Task: estimate the r²SCAN result for KNO2 (P2_1/c).
Answer: distance to the next valence band 0.00 eV

Q: What does HSE06 + spin-orbit coupling give for holes in La2OTe2 (Ibam)?
A: The Seebeck coefficient at 300 K (doping 1e+18 per cm³) is 379 μV/K, the Seebeck coefficient at 300 K (doping 1e+19 per cm³) is 192 μV/K, the Seebeck coefficient at 300 K (doping 1e+20 per cm³) is 63 μV/K and the Seebeck coefficient at 300 K (doping 1e+21 per cm³) is 27 μV/K.